With r2SCAN, we obtain for high-temperature clinoenstatite (MgSiO3) in C2/c (at 300 K) a median free path (heat carriers) of 36 nm, a median speed (heat carriers) of 4.3 km/s and a median lifetime (heat carriers) of 6.7 ps.
Calculations on holes in the valence band of L12 Pt₃Zr with r2SCAN + SOC (remark: The undoped crystal's own electrons and holes change the coefficient by 10 μV/K or more up to 10²⁰ per cm³ at 300 K, up to 10²⁰ at 600 K and up to 10²⁰ at 900 K, and the second set's often at heavier doping and lower temperature too. Those values, of which some even have their sign reversed, hang on the overlap, and on giving electrons and holes the same relaxation time. HSE06 gives these bands no gap) yield a Seebeck coefficient at 300 K (doping 1e+18 per cm³) of -12 μV/K, a Seebeck coefficient at 300 K (doping 1e+19 per cm³) of -12 μV/K, a Seebeck coefficient at 300 K (doping 1e+20 per cm³) of -8 μV/K and a Seebeck coefficient at 300 K (doping 1e+21 per cm³) of 2 μV/K.
With r2SCAN, we obtain for BiIrSn in No. 216 a permittivity at 633 nm (ε1) of -0.08 and a permittivity at 633 nm (ε2) of 19.
With PBEsol, we obtain for AgAlHgTe₃ in No. 8 a lowest optical phonon at the zone centre (negative if imaginary) of 24.08 cm⁻¹.
With r2SCAN, we obtain for AlScV in No. 74 a mean spins with what they induce (V) of 2.64 μB.
With HSE06, we obtain for Np₆O₁₂Pu in No. 148 a computed least direct gap of 0.83 eV.
Calculations on electrons in Ba3Hf2S7 in I4/mmm with HSE06 + SOC yield a highest power factor over relaxation time (300 K) of 5.4 ×10¹⁰ W/(m K² s), a highest power factor over relaxation time (600 K) of 15 ×10¹⁰ W/(m K² s) and a highest power factor over relaxation time (900 K) of 23 ×10¹⁰ W/(m K² s).
Calculations on cubic CuI(100) on tetragonal MgSiAs₂(001), coincidence cell 2 with HSE06 (remark: not checked against measurements) yield a valence offset (film less substrate) of 0.78 eV and a conduction offset (film less substrate) of 1.57 eV.
With r2SCAN+rVV10 with HSE06 band edges, we obtain for Cu(001) on LiGaO2(010) (β-NaFeO2 structure) an electron barrier of 1.68 eV.
With r2SCAN+rVV10 with HSE06 band edges, we obtain for Sb_Sn in Mg₄Se₆Sn in No. 9 (in the growth that favours it most) (remark: further charges may be stable) a formation energy with Fermi level at valence band top (charge +1) of -0.85 eV, a formation energy with Fermi level at valence band top (charge 0) of 0.97 eV and a formation energy with Fermi level at valence band top (charge -1) of 2.77 eV.
With HSE06, we obtain for the O_N–Nᵢ complex in w-AlN (remark: O_N–N_i(+3) is lower with its parts further apart; the host may rearrange around O_N–N_i(+3); shallow levels aren't counted) a highest stable charge of 3 e.
With r2SCAN, we obtain for O₁₁PbTa₂V₂ in No. 166 an energy above hull of 12 meV/atom, a cohesive energy of 6.37 eV/atom, a density of 5.83 g/cm³ and a formation energy with spin-orbit coupling of -2.637 eV/atom.
Calculations on HfIn₂MgO₆ in No. 148 with SevenNet-l3i5 (machine-learned potential) yield a formation energy of -2.31 eV/atom.
With r2SCAN, we obtain for Au₃PbPd₄ in No. 139 a volume of 16.9 Å³/atom.
With r2SCAN + SOC, we obtain for electrons in Ag2SnSe2S in Cmc21 (remark: The undoped crystal's own electrons and holes change the coefficient by 10 μV/K or more up to 10¹⁸ per cm³ at 600 K and up to 10¹⁹ at 900 K, and the second set's often at heavier doping and lower temperature too. Those values hang on the gap, and on giving electrons and holes the same relaxation time. r2SCAN usually makes a gap too narrow. HSE06 gives these bands a gap of 0.80 eV) a Seebeck coefficient at 900 K (doping 1e+18 per cm³) of -131 μV/K, a Seebeck coefficient at 900 K (doping 1e+19 per cm³) of -136 μV/K and a Seebeck coefficient at 900 K (doping 1e+20 per cm³) of -68 μV/K.
Calculations on Ca3Ga3Ge2SbO14 in P321 with PBEsol yield a lowest optical phonon at the zone centre (negative if imaginary) of -26.74 cm⁻¹, a mean electronic relative permittivity of 3.606, a long-wavelength refractive index (mean over directions) of 1.899 and a birefringence (extraordinary less ordinary index) of 0.042.
Calculations on PtRh₂ in No. 164 with r2SCAN yield a permittivity at 633 nm (ε1) of -32 and a permittivity at 633 nm (ε2) of 30.
With MACE-MPA-0 (machine-learned potential), we obtain for HfRu₂Sb₂Zr in No. 115 (-1.2% uniaxial strain along [110]) (remark: without LO-TO splitting) a highest zone-center phonon frequency of 220 cm-1.
Calculations on AlAsCrO₆ in No. 163 with r2SCAN+U yield a log moment slope with log volume of 1.35 and a hydrostatic bulk modulus of 217 GPa.
Calculations on the (321) facet of IrNb₆Si in No. 200 with r2SCAN yield a surface energy of 2.51 J/m2.
Calculations on Sr4MgV3O12 in I4/mmm with r2SCAN+U yield a nearest neighbours (V–O) of 1.80 Å, a nearest neighbours (Mg–O) of 2.04 Å and a nearest neighbours (Sr–O) of 2.73 Å.
Calculations on MoGeSi in C2/c (on the lattice of TiGeSi) with optB88-vdW yield a density of states within about 0.2 eV of the Fermi level of 0.195 states/eV per atom.
Calculations on GaLaNiRhSb in No. 129 with r2SCAN yield a width of hyperbolic range of 0.00 eV and a mean interband ε2 from 800 to 2500 nm of 31.
With r2SCAN+rVV10, we obtain for the (331) facet of Heusler AlNi₂Sc (no spin) a surface energy of 2.05 J/m2.